1. FeB in P-6m2: HSE volume of the conventional unit cell 15.64 Å³, number of formula units Z 1
2. Na5Ca2SF2 in P-3m1: r²SCAN volume of the conventional unit cell (10 atoms) 276.5 Å³